crystal & space group & functional & remark & ΔH$_{mix}$ relative to AlN (P63mc) and AlP (P63mc) [meV per atom] \\
\hline
Al$_{3}$P$_{2}$N & Cmc2$_{1}$ & optB88-vdW & doubtful: it includes the strain energy of another functional's geometry & 114.6 \\